tetragonal Ag4Au5Bi [P4/mmm, tetragonal] | r2SCAN meta-GGA | E_hull 62 meV/atom | atomization energy per atom 3.09 eV atom⁻¹ | electronic density of states at the Fermi level N(EF) 0.28 per eV per atom | Sommerfeld constant without mass enhancement 6.6 mJ/(mol K²) | calculated density 14.36 g/cc | ΔHf (incl. SOC) 0.014 eV atom⁻¹
Ca3Ir3Zn [Cmcm] | r2SCAN meta-GGA | E_hull 22 meV/atom | atomization energy per atom 4.65 eV atom⁻¹ | electronic density of states at the Fermi level N(EF) 0.46 per eV per atom | Sommerfeld constant without mass enhancement 7.56 mJ/(mol K²) | calculated density 8.44 g/cc | ΔHf (incl. SOC) -0.484 eV atom⁻¹